When Al₃Au₂IrZrHf₂ in Amm2 is calculated with DFT-r2SCAN, the volume of the unit cell is 321.8 Å³ and the number of atoms in the cell is 18.
We ran DFT-PBE on the cadmium telluride CdTe and found that its volume of the conventional unit cell is 286.9 Å³, its number of atoms in the cell is 8 and its volume per atom is 35.86 Å³.
When the calcium magnesium gallium phosphide CaMgGaP₂ in R3̄m is calculated with r²SCAN+rVV10, the unit cell volume (hexagonal axes) is 634.8 Å³ and the number of formula units Z is 6.
We ran DFT-PBEsol on the iridium oxide IrO₂ in P4₂/mnm and found that its volume of the conventional unit cell is 63.06 Å³, its number of formula units Z is 2 and its volume per atom is 10.51 Å³.
When the indium hafnium zirconium nitride InHfZr₄N₄ in Cm is calculated with DFT-PBEsol, the volume of the unit cell (20 atoms) is 286.9 Å³.
When the hafnium sulfide Hf₂S₃ in R3̄m is calculated with r²SCAN+rVV10+SOC, the conventional cell volume (hexagonal axes, Z = 3) is 301.0 Å³.
We ran DFT-PBEsol on the zirconium sulfide ZrS in P4/nmm and found that its cell volume V (Z = 2) is 69.16 Å³ and its volume per atom is 17.29 Å³.
When C16H14IN3Te2 in P1 is calculated with r²SCAN+D3(BJ), the conventional cell volume is 446.5 Å³ and the number of atoms in the cell is 36.
When Ta3MoC4 in I4/mmm is calculated with DFT-PBEsol, the volume of the unit cell is 172.1 Å³ and the number of formula units Z is 2.
When PbSnIn₂Pt₄Ba₄Ge₈ in I4mm is calculated with DFT-PBEsol, the volume of the conventional unit cell is 923.4 Å³ and the number of formula units Z is 2.
When CuK₄O₂I₂ in Ibam is calculated with DFT-r2SCAN, the unit cell volume is 1075 Å³ and the number of formula units Z is 4.
When BaMgMnBi₂ intermetallic in I4̄m2 is calculated with DFT-r2SCAN, the conventional cell volume (Z = 2) is 313.4 Å³ and the volume per atom is 31.34 Å³.
When Mg₄PdZn₂ intermetallic in R3̄m is calculated with HISS, the cell volume (hexagonal axes, Z = 3) is 394.4 Å³ and the volume per atom is 18.78 Å³.
When MgCu₂Ga intermetallic in Fm3̄m is calculated with DFT-r2SCAN, the cell volume V is 219.7 Å³ and the number of formula units Z is 4.
When ZnCN₂ in R3̄m is calculated with DFT-PBEsol, the unit cell volume (hexagonal axes, Z = 3) is 125.4 Å³.
We ran r²SCAN+rVV10 on InAsSe₃ in Pnma and found that its unit cell volume (Z = 4) is 522.8 Å³.